Calculated properties

r2SCAN+rVV10 predicts that tetragonal La8CaBa3Se16 [P-4] has an E_f of -2.4 eV per atom.